DFT results

[r²SCAN+rVV10 with independent particles and HSE06's gap, where absorption reaches 1 per μm] monoclinic Zn9Ga4Te11 (Pm): absorption onset (α = 1 μm⁻¹) = 0.96 eV